Computed values

Q: What does SevenNet-0 (machine-learned potential) give for tetragonal Y₆Ag₃AuIn₂ (I4mm, No. 107)?
A: The G_VRH is 11.04 GPa, the modulus of elasticity (Hill average) is 31.35 GPa, the maximum zone-centre phonon frequency ω_max of the modelled cell is 139.2 cm⁻¹, the E_mix (ref. Y₃Ag₂In and Y₃Au₂In, both P4/mmm) is 1.135 meV per atom, the Poisson's ratio from the Hill-averaged bulk and shear moduli is 0.420 and the v_L (polycrystal) is 3.364 km/s.

Q: What does PET-OMat-S (machine-learned potential) give for hexagonal Ag₃C (P6₃22, No. 182)?
A: The G_VRH is 21.41 GPa, the modulus of elasticity (Hill average) is 59.45 GPa, the c11 is 122.9 GPa, the c12 is 81.92 GPa, the c13 is 74.61 GPa and the c33 is 99.87 GPa.

Task: estimate the GGA-PBEsol result for monoclinic Pb₃SnSe₂Te₂ (Cm, No. 8).
Answer: G_VRH 27.26 GPa, modulus of elasticity (Hill average) 68.64 GPa, Poisson's ratio from the Hill-averaged bulk and shear moduli 0.259, v_L (polycrystal) 3.255 km/s and transverse elastic wave velocity in the polycrystal 1.856 km/s

Task: estimate the PET-OMAD-S (machine-learned potential) result for cubic MgZrIrAl (F4̄3m, No. 216).
Answer: G_VRH 47.40 GPa, modulus of elasticity (Hill average) 127.7 GPa, c11 166.5 GPa, c12 125.1 GPa, c44 81.76 GPa and Poisson's ratio from the Hill-averaged bulk and shear moduli 0.347

Q: What does PET-MAD-S 1.6 (machine-learned potential) give for CdZn4Te4S (I-4)?
A: The G_VRH is 22.73 GPa, the modulus of elasticity (Hill average) is 59.02 GPa, the c11 is 73.23 GPa, the c12 is 33.37 GPa, the c13 is 39.13 GPa and the c33 is 69.21 GPa.

Q: What does GGA-PBEsol give for Cs2Rb2HgBi2 (R-3m)?
A: The G_VRH is 3.93 GPa, the modulus of elasticity (Hill average) is 10.47 GPa, the c11 is 16.56 GPa and the c12 is 6.25 GPa.

Q: What does PET-MAD-S 1.6 (machine-learned potential) give for Li2HgSiSe2Te2 (Fmm2)?
A: The G_VRH is 14.94 GPa, the modulus of elasticity (Hill average) is 38.54 GPa, the Poisson's ratio from the Hill-averaged bulk and shear moduli is 0.290, the v_L (polycrystal) is 3.181 km/s, the transverse elastic wave velocity in the polycrystal is 1.731 km/s and the Debye temperature (elastic) is 190.9 K.

Task: estimate the PET-OMAD-S (machine-learned potential) result for cubic Zr₃Te (Pm3̄n, No. 223).
Answer: G_VRH 45.33 GPa, modulus of elasticity (Hill average) 118.2 GPa, c11 187.5 GPa, c12 56.91 GPa, c44 35.37 GPa and Poisson's ratio from the Hill-averaged bulk and shear moduli 0.304

Q: What does PET-OMAD-S (machine-learned potential) give for monoclinic BaCaMg₄Sb₂Bi₂ (Cm, No. 8)?
A: The G_VRH is 22.41 GPa, the modulus of elasticity (Hill average) is 55.76 GPa, the maximum zone-centre phonon frequency ω_max of the modelled cell is 256.5 cm⁻¹, the Poisson's ratio from the Hill-averaged bulk and shear moduli is 0.244, the v_L (polycrystal) is 3.613 km/s and the transverse elastic wave velocity in the polycrystal is 2.102 km/s.

Task: estimate the rVV10 result for C8H5BrN2O6 (P-1).
Answer: G_VRH 5.78 GPa, modulus of elasticity (Hill average) 15.28 GPa and Poisson's ratio from the Hill-averaged bulk and shear moduli 0.322

Q: What does PET-MAD-S 1.6 (machine-learned potential) give for Ta2Ti2CN (P-3m1)?
A: The G_VRH is 105.4 GPa, the modulus of elasticity (Hill average) is 269.8 GPa, the c11 is 379.3 GPa, the c12 is 105.0 GPa, the c13 is 115.8 GPa and the c33 is 404.5 GPa.

Q: What does GGA-PBEsol give for orthorhombic CsRbHg₄As₂ (Pmm2, No. 25)?
A: The G_VRH is 5.49 GPa, the modulus of elasticity (Hill average) is 15.10 GPa, the Poisson's ratio from the Hill-averaged bulk and shear moduli is 0.376, the v_L (polycrystal) is 1.904 km/s, the transverse elastic wave velocity in the polycrystal is 0.850 km/s and the Debye temperature (elastic) is 89.95 K.

Task: estimate the PET-OMAD-S (machine-learned potential) result for tetragonal ordered CaIn₀.₈Al₀.₂ (P4/mmm, No. 123) (in the Ca₅Mg₄Al lattice).
Answer: G_VRH 15.25 GPa, modulus of elasticity (Hill average) 38.32 GPa, c11 34.67 GPa, c12 20.38 GPa, c13 23.30 GPa and c33 32.21 GPa

Task: estimate the MEAM (force field) result for tetragonal CoNi₃ (I4/mmm, No. 139).
Answer: G_VRH 93.95 GPa, modulus of elasticity (Hill average) 242.9 GPa, c11 272.9 GPa, c12 156.9 GPa, c13 156.3 GPa and c33 272.6 GPa

Task: estimate the MACE-MPA-0 (machine-learned potential) result for tetragonal Ba₇FeBi₂O₂ (I4/mmm, No. 139).
Answer: G_VRH 12.50 GPa, modulus of elasticity (Hill average) 31.89 GPa, c11 46.04 GPa, c12 14.20 GPa, c13 14.97 GPa and c33 34.42 GPa

Q: What does GGA-PBEsol give for orthorhombic ordered InP₀.₆As₀.₄ (Imm2, No. 44)?
A: The G_VRH is 29.89 GPa, the modulus of elasticity (Hill average) is 77.26 GPa, the Poisson's ratio from the Hill-averaged bulk and shear moduli is 0.292, the Vickers hardness (empirical model) is 4.513 GPa, the v_L (polycrystal) is 4.459 km/s and the transverse elastic wave velocity in the polycrystal is 2.415 km/s.

Task: estimate the PET-MAD-S 1.6 (machine-learned potential) result for monoclinic Cd₂HgS₂Te (Cm, No. 8).
Answer: G_VRH 12.10 GPa, modulus of elasticity (Hill average) 33.56 GPa, Poisson's ratio from the Hill-averaged bulk and shear moduli 0.386, v_L (polycrystal) 3.305 km/s, transverse elastic wave velocity in the polycrystal 1.423 km/s and Debye temperature (elastic) 156.6 K

Task: estimate the rev-vdW-DF2 result for monoclinic W₃SeS₅ (Cm, No. 8).
Answer: G_VRH 40.12 GPa, modulus of elasticity (Hill average) 97.50 GPa, E_mix (ref. WS₂ and WSe₂, both R3m) 0.869 meV per atom and Poisson's ratio from the Hill-averaged bulk and shear moduli 0.215

Task: estimate the HSE06 result for cubic Co₂CuAl (Fm3̄m, No. 225) (remark: doubtful).
Answer: G_VRH 60.14 GPa, modulus of elasticity (Hill average) 154.0 GPa, c11 156.2 GPa, c12 97.39 GPa, c44 96.77 GPa and Poisson's ratio from the Hill-averaged bulk and shear moduli 0.281

Q: What does MACE-MPA-0 (machine-learned potential) give for hexagonal K₂AuCuTe₂ (P6̄m2, No. 187)?
A: The G_VRH is 14.19 GPa, the modulus of elasticity (Hill average) is 35.79 GPa, the c11 is 79.97 GPa, the c12 is 37.39 GPa, the c13 is 5.18 GPa and the c33 is 23.84 GPa.

Task: estimate the PET-OMAD-S (machine-learned potential) result for orthorhombic CdHg₃SSeTe₂ (Amm2, No. 38).
Answer: G_VRH 10.70 GPa, modulus of elasticity (Hill average) 29.78 GPa, maximum zone-centre phonon frequency ω_max of the modelled cell 226.8 cm⁻¹, E_mix (ref. Hg₄SSeTe₂ and Cd₄SSeTe₂, both Amm2) -1.401 meV per atom, Poisson's ratio from the Hill-averaged bulk and shear moduli 0.392 and v_L (polycrystal) 2.865 km/s

Task: estimate the r²SCAN result for cubic SrZrF₆ (Fm3̄m, No. 225).
Answer: G_VRH 18.76 GPa, modulus of elasticity (Hill average) 50.16 GPa and Poisson's ratio from the Hill-averaged bulk and shear moduli 0.337

Task: estimate the GGA-PBEsol result for orthorhombic InAl₃P₂Sb₂ (Cmm2, No. 35).
Answer: G_VRH 32.18 GPa, modulus of elasticity (Hill average) 82.60 GPa, Poisson's ratio from the Hill-averaged bulk and shear moduli 0.283 and Vickers hardness (empirical model) 4.859 GPa

Q: What does PET-OMat-S (machine-learned potential) give for tetragonal Ba₄Mg₈SnBiAs₆ (I4̄2m, No. 121)?
A: The G_VRH is 12.66 GPa, the modulus of elasticity (Hill average) is 34.26 GPa, the c11 is 52.73 GPa, the c12 is 36.28 GPa, the c13 is 30.06 GPa and the c33 is 52.34 GPa.

Q: What does MACE-MPA-0 (machine-learned potential) give for cubic K₄Ta₃NbO₁₂ (Im3̄m, No. 229)?
A: The G_VRH is 109.9 GPa, the modulus of elasticity (Hill average) is 271.5 GPa, the c11 is 366.0 GPa, the c12 is 73.47 GPa, the c44 is 90.62 GPa and the Poisson's ratio from the Hill-averaged bulk and shear moduli is 0.235.

Task: estimate the HISS result for cubic HfRhCuSn (F4̄3m, No. 216).
Answer: G_VRH 39.11 GPa, modulus of elasticity (Hill average) 109.2 GPa, c11 188.1 GPa, c12 167.1 GPa, c44 86.34 GPa and Poisson's ratio from the Hill-averaged bulk and shear moduli 0.396

Q: What does PET-OMat-S (machine-learned potential) give for HfAuCu4 (F-43m)?
A: The G_VRH is 71.76 GPa, the modulus of elasticity (Hill average) is 184.7 GPa, the c11 is 232.5 GPa, the c12 is 100.6 GPa, the c44 is 75.92 GPa and the Poisson's ratio from the Hill-averaged bulk and shear moduli is 0.287.

Task: estimate the PET-OMAD-S (machine-learned potential) result for tetragonal HfV₂Al₄ (I4/mmm, No. 139).
Answer: G_VRH 81.93 GPa, modulus of elasticity (Hill average) 201.2 GPa, c11 220.9 GPa, c12 96.71 GPa, c13 64.43 GPa and c33 219.8 GPa

Task: estimate the PET-OMAD-S (machine-learned potential) result for monoclinic Mg₄ZnS₃Se₂ (Cm, No. 8).
Answer: G_VRH 17.80 GPa, modulus of elasticity (Hill average) 48.15 GPa, maximum zone-centre phonon frequency ω_max of the modelled cell 361.2 cm⁻¹, Poisson's ratio from the Hill-averaged bulk and shear moduli 0.353, v_L (polycrystal) 5.115 km/s and transverse elastic wave velocity in the polycrystal 2.440 km/s

Q: What does PET-OMat-S (machine-learned potential) give for Mo4CrMn3 (P4/mmm)?
A: The G_VRH is 72.64 GPa, the modulus of elasticity (Hill average) is 194.9 GPa, the c11 is 294.1 GPa, the c12 is 163.6 GPa, the c13 is 157.9 GPa and the c33 is 299.3 GPa.

Q: What does PET-MAD-S 1.6+D3(BJ) (machine-learned potential) give for monoclinic Cs₄MgCdSi₂ (C2/m, No. 12)?
A: The G_VRH is 7.87 GPa, the modulus of elasticity (Hill average) is 20.00 GPa, the Poisson's ratio from the Hill-averaged bulk and shear moduli is 0.271, the v_L (polycrystal) is 2.592 km/s, the transverse elastic wave velocity in the polycrystal is 1.453 km/s and the Debye temperature (elastic) is 140.4 K.

Q: What does PET-MAD-S 1.6 (machine-learned potential) give for tetragonal MgPd₅Cd₂ (I4/mmm, No. 139)?
A: The G_VRH is 38.89 GPa, the modulus of elasticity (Hill average) is 105.3 GPa, the c11 is 170.3 GPa, the c12 is 72.24 GPa, the c13 is 115.5 GPa and the c33 is 139.7 GPa.